Calculations on tetragonal Ba2Fe2O5 in #123 with PET-OMat-S (machine-learned potential) (remark: not the ground state) yield a volume of the conventional unit cell (Z = 1) of 134.6 Å³.
Calculations on Zr3MoAl2N2 in P3m1 with r2SCAN yield a volume of the conventional unit cell of 124.3 Å³ and a number of formula units Z of 1.
Calculations on β-Ge3N4 with HSE06 yield a volume of the conventional unit cell of 171.5 Å³ and a number of formula units Z of 2.
With SevenNet-l3i5 (machine-learned potential), we obtain for tetragonal BaAl2TiO6 in #123 a volume of the conventional unit cell (Z = 1) of 104.7 Å³.
With r2SCAN, we obtain for tetragonal PbZnSSe in #123 a volume of the conventional unit cell of 92.38 Å³, a number of formula units Z of 1 and a volume per atom of 23.10 Å³.
Calculations on monoclinic NaInTe2O8 in #12 with r2SCAN yield a volume of the conventional unit cell of 329.0 Å³, a number of formula units Z of 2 and a volume per atom of 13.71 Å³.
With r2SCAN+rVV10, we obtain for rock-salt SrTe a volume of the conventional unit cell (Z = 4) of 296.2 Å³ and a volume per atom of 37.03 Å³.
With HSE06+D3(BJ), we obtain for rhombohedral BiTlSe3 in #160 a volume of the conventional unit cell (hexagonal axes, 15 atoms) of 392.1 Å³.
With HSE06, we obtain for monoclinic Sb3S4Cl in #9 a volume of the conventional unit cell (32 atoms) of 1074 Å³.
Calculations on orthorhombic MnNi in #65 with PET-OMat-S (machine-learned potential) yield a volume of the conventional unit cell of 137.3 Å³ and a number of formula units Z of 6.
With LDA, we obtain for tetragonal KMgSb in #129 a volume of the conventional unit cell of 179.3 Å³ and a number of formula units Z of 2.
Calculations on tetragonal CaRh2Ge2 in #139 with PBEsol yield a volume of the conventional unit cell (10 atoms) of 175.4 Å³.
Calculations on γ-Si3N4 in #227 with PBE yield a volume of the conventional unit cell of 472.8 Å³ and a number of formula units Z of 8.
With PBEsol, we obtain for Na2ScSbSe2S2 in P2/m a volume of the conventional unit cell (Z = 1) of 180.4 Å³.
Calculations on hexagonal WFe5 in #189 with EAM (force field) yield a volume of the conventional unit cell (6 atoms) of 72.12 Å³.
Calculations on monoclinic NbV3S8 in #12 with PBEsol yield a volume of the conventional unit cell (24 atoms) of 393.8 Å³.